First-principles data

Mn3Ir (Fm-3m) | DFT (PBEsol) (remark: doubtful) | unit cell volume: 197.8 Å³ | number of atoms in the cell: 16 | volume per atom: 12.36 Å³
lanthanum lutetium oxide (R-3) | DFT (r2SCAN) | volume of the conventional unit cell (hexagonal axes, 30 atoms): 466.4 Å³
C4H4Cl2HgN2 (C2/c) | DFT (LDA) | volume of the conventional unit cell: 624.4 Å³ | number of atoms in the cell: 52
AgCeGe (P6<sub>3</sub>mc) | DFT (r2SCAN) | unit cell volume: 138.9 Å³ | number of formula units Z: 2
Ga<sub>5</sub>PAs<sub>4</sub> (R3m) | DFT (PBE) | unit-cell volume (hexagonal axes): 693.4 Å³ | number of formula units Z: 3
calcium disilicide (Fm-3m) | rVV10 | unit cell volume (12 atoms): 297.9 Å³
Be<sub>4</sub>ZnS<sub>5</sub> (P2<sub>1</sub>) | DFT (r2SCAN) | cell volume: 616.4 Å³ | number of atoms in the cell: 40
monoclinic GaTe (C2/m) | rVV10 | unit cell volume (Z = 12): 752.6 Å³ | volume per atom: 31.36 Å³